{"formula": "orthorhombic Ag2GeS2Te", "sg": "Imm2", "xc": "PBEsol", "volume of the unit cell (Z = 2) [Å³]": 292.3, "volume per atom [Å³]": 24.36}
{"formula": "hexagonal LuAuSi", "sg": "P6_3mc", "xc": "MACE-MPA-0 (machine-learned potential)", "cell volume V (Z = 2) [Å³]": 114.2}
{"formula": "tetragonal NbNi2Al", "sg": "P4/mmm", "xc": "OFR2", "cell volume [Å³]": 50.93, "number of formula units Z": 1}
{"formula": "orthorhombic Mg6Zn2S3O2SeTe2", "sg": "Pmm2", "xc": "PBEsol", "volume of the conventional unit cell [Å³]": 334.1, "number of formula units Z": 1, "volume per atom [Å³]": 20.88}